Computed values

Nb1 O6 Pb2 Sn1 (P4mm) by MACE-MPA-0 (machine-learned potential) (remark: doubtful: it relaxed to a cell whose proportions differ from the given one's by over 8%) → cell volume (10 atoms) 155.6 Å³
KO3Cl phase II (R3m) by DFT-PBEsol → unit-cell volume (hexagonal axes, 15 atoms) 243.4 Å³, volume per atom 16.23 Å³
Pb1 S1 Se1 Sn1 (P3m1) by DFT-PBEsol → conventional cell volume (Z = 1) 107.2 Å³
Ir1 Mo2 Si3 (P4/mmm) by DFT-HSE06 → unit-cell volume (6 atoms) 80.23 Å³
Al2 Ca1 Pd4 Y1 (P-6m2) by DFT-r2SCAN → cell volume V (8 atoms) 152.6 Å³
zinc-blende InP (F-43m) by DFT-PBE → conventional cell volume (Z = 4) 210.2 Å³, volume per atom 26.28 Å³
tellurite (tellurium dioxide) by HSE06+D3 → volume of the conventional unit cell 359.8 Å³, number of atoms in the cell 24
Li1 Nb1 Pd2 (Fm-3m) by DFT-r2SCAN → unit cell volume (16 atoms) 243.4 Å³